HSE06 predicts that MoRh2Zn in P4/mmm, no. 123 has a volume of the unit cell of 55.31 Å³ and a number of formula units Z of 1. SevenNet-0 (machine-learned potential) predicts that LiNbO3-type ZnGeO3 in R3c has a volume of the unit cell (hexagonal axes, 30 atoms) of 299.4 Å³ and a volume per atom of 9.979 Å³. GGA-PBEsol gives antiperovskite Ca3SnO in Pm-3m, no. 221 a volume of the unit cell of 109.1 Å³ and a number of formula units Z of 1. r²SCAN gives Ra3Pd2PtHg3 in P-62m, no. 189 a volume of the unit cell of 256.7 Å³ and a number of atoms in the cell of 9.